| crystal | space group | method | result |
|---|---|---|---|
| orthorhombic Ca2Pd2Si | Fdd2, no. 43 | r2SCAN | root-mean-square Fermi speed ⟨v_F²⟩^(1/2) 3.44 10⁵ m/s |
| Nb2CS MAX phase | P63/mmc | r2SCAN | root-mean-square Fermi speed ⟨v_F²⟩^(1/2) 5.27 10⁵ m/s; plasma energy ratio max(ħω_p)/min(ħω_p) 1.94 |
| Chevrel phase LuMo6S8 | - | r2SCAN | root-mean-square Fermi speed ⟨v_F²⟩^(1/2) 2.11 10⁵ m/s; plasma energy ratio max(ħω_p)/min(ħω_p) 2.11 |
| rhombohedral Mn2Cu4InSn | R-3m, no. 166 | r2SCAN | root-mean-square Fermi speed ⟨v_F²⟩^(1/2) 9.53 10⁵ m/s; majority-spin plasma frequency squared minus minority-spin plasma frequency squared 21.6 eV² |
| hexagonal LuAuGe | P6_3mc, no. 186 | r2SCAN | root-mean-square Fermi speed ⟨v_F²⟩^(1/2) 3.42 10⁵ m/s |
| cubic V3Fe3C | Fd-3m, no. 227 | r2SCAN | root-mean-square Fermi speed ⟨v_F²⟩^(1/2) 1.70 10⁵ m/s; majority-spin plasma frequency squared minus minority-spin plasma frequency squared 0.1 eV² |
| orthorhombic La2ZnGe6 | Amm2, no. 38 | r2SCAN | root-mean-square Fermi speed ⟨v_F²⟩^(1/2) 6.19 10⁵ m/s; plasma frequency anisotropy ω_p,mid/ω_p,min 2.0 |
| tetragonal KRhBi | P4/nmm, no. 129 | r2SCAN | root-mean-square Fermi speed ⟨v_F²⟩^(1/2) 3.57 10⁵ m/s; plasma frequency anisotropy ω_p,mid/ω_p,min 2.2 |
| hexagonal CsOs3O9 | P6/mmm, no. 191 | r2SCAN | root-mean-square Fermi speed ⟨v_F²⟩^(1/2) 5.86 10⁵ m/s |
| orthorhombic CsRuPt3P2 | Amm2, no. 38 | r2SCAN | root-mean-square Fermi speed ⟨v_F²⟩^(1/2) 2.78 10⁵ m/s; plasma frequency anisotropy ω_p,mid/ω_p,min 4.4 |
| monoclinic tantalum ditelluride | C2/m, no. 12 | r2SCAN | root-mean-square Fermi speed ⟨v_F²⟩^(1/2) 4.06 10⁵ m/s; average plasma frequency parallel to the layers calculated with r2SCAN 2.68 eV |
| NbNi2Ir | Pmmn | r2SCAN | root-mean-square Fermi speed ⟨v_F²⟩^(1/2) 2.61 10⁵ m/s; plasma energy ratio max(ħω_p)/min(ħω_p) 1.01 |
| Y2AlGe2 | Immm | r2SCAN | root-mean-square Fermi speed ⟨v_F²⟩^(1/2) 5.57 10⁵ m/s |
| Nb3Pt | Cm | r2SCAN | root-mean-square Fermi speed ⟨v_F²⟩^(1/2) 1.86 10⁵ m/s |
| tetragonal LiNb2Pd2 | I4/mmm, no. 139 | r2SCAN | root-mean-square Fermi speed ⟨v_F²⟩^(1/2) 5.21 10⁵ m/s |
| orthorhombic Ba3Pd2Bi2S | Cmcm, no. 63 | r2SCAN | root-mean-square Fermi speed ⟨v_F²⟩^(1/2) 4.06 10⁵ m/s; plasma frequency anisotropy ω_p,mid/ω_p,min 1.8 |